Calculated properties

Zr3NbBi, film with its surfaces parallel to the (001) planes, thickness ≈ 11 Å, indices referred to the ordered cell, Sb substituted for the outermost Bi | DFT-PBEsol | calculated VBM–CBM gap 0.0 eV
Y2HfZrN2O4 in C2, in the La2HfZrN2O4 lattice | DD-RSH-CAM+SOC | calculated VBM–CBM gap 4.1 eV